Computed values

According to r²SCAN+rVV10 shifted to the HSE06 gap, InSiPo (space group R-3m, No. 166) has a calculated onset energy in excess of the band gap Eg of 0.92 eV, a photon energy hν at the 10 per micron onset of direct absorption of 2.14 eV, a direct optical absorption coefficient α at λ = 589 nm of 8.6 per μm and a photovoltaic efficiency limit of a 0.5 μm film from direct optical transitions of 8.8 %.